DFT results

Compound	Symmetry	System	Method	Remark	Result	experiment
Ca$_{3}$MgMnO$_{6}$	R-3c	-	r²SCAN+U shifted to the HSE06 gap	-	photon energy at which the direct absorption coefficient reaches 1 μm⁻¹ 4.49 eV; theoretical absorption threshold measured from the band-gap energy 0.11 eV; photon energy at which the direct absorption coefficient reaches 10 μm⁻¹ 4.51 eV; α at 589 nm (direct transitions only) 0.00 per μm; ideal solar cell efficiency for a 0.5 μm thick absorber with direct absorption only 0.0 %	-
Ag2Cu2F7	C2/m	-	r²SCAN+U	-	Ag 4d PDOS at E$_{F}$ (states/eV/Ag atom) 0.70; Cu 3d PDOS at E$_{F}$ (states/eV/Cu atom) 0.028; F 2p PDOS at E$_{F}$ (states/eV/F atom) 0.082	-
Rb$_{2}$K$_{2}$RuO$_{4}$	C2/m	-	r2SCAN	-	avg. Bader charge (Rb) 0.82 e; avg. Bader charge (K) 0.82 e; avg. Bader charge (Ru) 1.42 e; avg. Bader charge (O) -1.18 e	-
CaPdPt$_{2}$O$_{6}$	Cmmm	(131) slab, top layer O, then CaPtO$_{2}$	r2SCAN	-	workfunction 5.3 eV	-
Ru$_{4}$NiCu$_{3}$Al$_{8}$	Amm2	-	r2SCAN	-	electronic density of states near the Fermi level (within about 0.4 eV) 0.320 states/eV per atom	-
Li$_{5}$MoO$_{5}$	C2/m	-	r2SCAN	-	T$_{ord}$ (mean field) 336 K; paramagnetic Curie temperature θ$_{p}$ -290 K; magnon bandwidth 271 meV; max. magnon speed 160 km/s; magnon velocity (minimum) 0.77 km/s	-
BaCa6O(PO4)4	R-3m	electrons	r²SCAN with spin–orbit coupling	-	Seebeck coefficient at 300 K and a carrier concentration of 1e+18 cm⁻³ -433 μV/K; Seebeck coefficient at 300 K and a carrier concentration of 1e+19 cm⁻³ -240 μV/K; Seebeck coefficient at 300 K and a carrier concentration of 1e+20 cm⁻³ -84 μV/K; Seebeck coefficient at 300 K and a carrier concentration of 1e+21 cm⁻³ -16 μV/K	-
Sc2Ir4GaSi3	P-4m2	-	r2SCAN	-	avg. Bader charge (Sc) 1.71 e; avg. Bader charge (Ir) -1.98 e; avg. Bader charge (Ga) 0.58 e; avg. Bader charge (Si) 1.30 e	-
TlRhSe$_{2}$	R-3m	at the lattice parameters of KRhSe$_{2}$	HSE06	-	theoretical E$_{gap}$ 0.0 eV	-
MgTiPt2Sb2	I-42d	-	r2SCAN	-	Pugh's ratio B/G 2.26; longitudinal wave velocity 4.58 km/s; sound velocity v$_{T}$ (shear mode) 2.42 km/s; average speed of sound 2.70 km/s; Debye characteristic temperature 295 K; κ$_{L}$,min 0.70 W/m·K	-
Sc$_{2}$Ru$_{3}$Si$_{5}$	Ibam	-	r2SCAN	-	resistivity–mean free path product along the worst axis 190 ×10⁻¹⁶ Ω m²	-
BaSi4O9	P321	C on O's site, site 6g at 0.26 0.74 0.68, in the growth that favours it most	r²SCAN with HSE06 band edges	-	formation energy in the +2 charge state with the Fermi level at the valence band maximum -1.12 eV; formation energy in the +1 charge state with the Fermi level at the valence band maximum 1.13 eV; formation energy in the -1 charge state with the Fermi level at the valence band maximum 7.94 eV; formation energy in the -2 charge state with the Fermi level at the valence band maximum 12.70 eV	-
HgMn$_{5}$Cl$_{12}$	C2/m	-	r²SCAN+U+rVV10	-	Mn–Cl nearest-neighbor distance 2.54 angstrom; Hg–Cl nearest-neighbor distance 2.67 angstrom	-
Ti$_{3}$SeBr$_{7}$	P3	-	r²SCAN+U+rVV10	-	layer strain upon isolation from the bulk 0.0 %; stacking period per layer in the parent crystal 6.20 angstrom; minimum interlayer atom–atom distance 3.79 angstrom	-
NbW$_{3}$S$_{4}$Se$_{4}$	P-6m2	neutral vacancy on the Se sublattice (site 1 of 2), 36 atoms per supercell	PBEsol+DMFT	-	maximum PM-phase persistent d-shell moment 0.223 μB; largest unscreened (instantaneous) d-shell local moment 1.690 μB	-
LaNiSn	P-62m	-	r2SCAN	-	density ρ 7.913 g/cm^3; nearest-neighbor distance averaged over all atoms 2.878 angstrom; a-axis length 7.480 angstrom; lattice parameter c 4.110 angstrom; mean distance d$_{avg}$ of the 12 nearest atoms from the Sn site 3.145 angstrom	-
NbVSe$_{4}$	P2/m	-	HSE06	-	theoretical E$_{gap}$ 0.0 eV	-
antifluorite Mg$_{2}$Sn	Fm-3m	gap: G0W0, wavelength: 365, period: 100, width: 30, height: 150	Meep, on r²SCAN with the gap of G0W0@r²SCAN	-	WGP extinction ratio at 365 nm 38.2 dB; pass-axis transmittance of the wire grid at 365 nm 72 %	-
La$_{2}$RhSn$_{2}$	C2/m	-	r2SCAN	-	volume-normalised absorption cross-section of a small spherical particle in water over 400–700 nm 16 μm²/μm³; volume-normalised absorption cross-section of a small spherical particle in water over 700–1350 nm 6.4 μm²/μm³	-
scheelite-type RbReO$_{4}$	-	p-type transport	HSE06 with spin–orbit coupling	The holes are so heavy that they may hop rather than move in bands, which the calculation assumes	Seebeck coefficient at 300 K and a carrier concentration of 1e+18 cm⁻³ 799 μV/K; Seebeck coefficient at 300 K and a carrier concentration of 1e+19 cm⁻³ 600 μV/K; Seebeck coefficient at 300 K and a carrier concentration of 1e+20 cm⁻³ 403 μV/K; Seebeck coefficient at 300 K and a carrier concentration of 1e+21 cm⁻³ 215 μV/K	-
Ni$_{5}$SiP	P4/mmm	-	r2SCAN	-	R at λ = 450 nm 53 %; R at λ = 550 nm 59 %; R at λ = 633 nm 61 %; R at λ = 650 nm 62 %	-
Rb$_{5}$LiO$_{2}$Te	P4/mmm	N replacing Te, under the most favorable growth conditions for the defect	r²SCAN+rVV10 with HSE06 band edges	further charges may be stable	formation energy in the +1 charge state with the Fermi level at the valence band maximum 2.15 eV; formation energy in the 0 charge state with the Fermi level at the valence band maximum 3.03 eV	-
GeSb$_{2}$Se$_{4}$	R3m	-	r²SCAN+rVV10	-	energy separation ΔE to the next valence band 0.62 eV	-
Li2RuSnO6	Pnn2	(100) surface, 7.4 Å film	HSE06	-	workfunction 6.5 eV	-
PbMn2SnO8	Cmmm	-	r²SCAN+U	-	average QTAIM atomic volume of Pb 12.8 Å3; average QTAIM atomic volume of Mn 7.1 Å3; average QTAIM atomic volume of Sn 9.6 Å3; average QTAIM atomic volume of O 12.1 Å3	-
SrSn$_{3}$Se$_{4}$	Pm	-	r²SCAN+rVV10 and r²SCAN	-	maximum e$_{31}$,f of a clamped film 0.85 C/m2; maximum thin-film energy harvesting figure of merit 1.8 GPa	-
K₇US₆ (potassium uranium sulfide)	No. 146	-	r²SCAN+rVV10	-	formation energy relative to the convex hull 53 meV atom⁻¹; E$_{coh}$ 3.64 eV atom⁻¹; density ρ 2.75 g/cm^3; formation energy E$_{f}$ calculated with spin–orbit coupling (SOC) -1.433 eV atom⁻¹	-
YScMgAg	P4mm	-	r2SCAN	-	volume-normalised absorption cross-section of a small spherical particle in water over 400–700 nm 24 μm²/μm³; volume-normalised absorption cross-section of a small spherical particle in water over 700–1350 nm 7.7 μm²/μm³	-
Cs$_{2}$MgNp$_{2}$Se$_{6}$	C2/m	-	r²SCAN+rVV10	-	electron effective mass along the a axis 18 m₀; electron effective mass m$_{e}$* along the b direction 32 m₀	-
inverse spinel NiFe$_{2}$O$_{4}$	Imma	-	RPBE	-	magnetization M 0.3 μ_B/atom	NiFe2O4 (inverse spinel, Fd-3m): saturation moment per atom = 0.329 μB (0 K)
Ca2GaTaO6	P21/c	-	r2SCAN	-	C$_{44}$ 119 GPa; C$_{55}$ 103 GPa; C$_{66}$ 85.5 GPa; C$_{15}$ 5.2 GPa; C$_{25}$ 2.3 GPa; C$_{35}$ -3.0 GPa	-
MgAs$_{2}$	I4$_{1}$22	(110) slab	r2SCAN	perhaps lowered by a distortion	surface energy per unit area 0.9 J/m^2	-